We ran r2SCAN+rVV10 on NiTiTe2 in Pmna and found that its unit cell volume (16 atoms) is 363.2 Å³ and its volume per atom is 22.70 Å³.
We ran MACE-MPA-0 (machine-learned potential) on RbO3Cl in R3m (remark: doubtful: it relaxed to a cell whose proportions differ from the given one's by over 8%) and found that its unit cell volume (hexagonal axes) is 298.8 Å³ and its number of formula units Z is 3.
When α-lead dioxide is calculated with GGA-PBEsol, the unit cell volume (Z = 4) is 164.8 Å³ and the volume per atom is 13.73 Å³.
When triclinic Ni2HTeO6 in P1 is calculated with r²SCAN, the unit-cell volume (10 atoms) is 102.3 Å³.
We ran SOGGA on orthorhombic Ga2NSb in Pmc21 and found that its cell volume V is 146.6 Å³ and its number of formula units Z is 2.
We ran GGA-PBE on PtZnAl in F-43m and found that its unit cell volume is 211.1 Å³, its number of atoms in the cell is 12 and its volume per atom is 17.59 Å³.
We ran GGA-PBEsol on tetragonal La5As4Bi in I4/mmm and found that its volume of the unit cell is 597.4 Å³ and its number of formula units Z is 2.
We ran DFT-LDA on trigonal Zr2SSe3 in P3m1 and found that its unit cell volume is 138.4 Å³ and its number of formula units Z is 1.
We ran r2SCAN+rVV10 on Sc3CNF2 in P2/m and found that its cell volume V (Z = 2) is 174.9 Å³.
When monoclinic Cu2In2SeS3 in C2 is calculated with r²SCAN, the unit cell volume (16 atoms) is 351.5 Å³.
We ran SevenNet-0+D3(BJ) (machine-learned potential) on trigonal Ba-Ga-Bi compound BaGaBi in P3m1 (remark: doubtful: it relaxed to a cell whose proportions differ from the given one's by over 8%) and found that its cell volume V is 99.67 Å³ and its number of atoms in the cell is 3.
We ran PBE+D3(BJ) on monoclinic SnSSe in C2/m and found that its unit cell volume is 289.0 Å³, its number of formula units Z is 4 and its volume per atom is 24.08 Å³.